Simulation summary

With DFT-PBEsol, we obtain for GaMn8Ti7 (space group Pm-3m) a formation energy per atom of -0.2 eV/atom.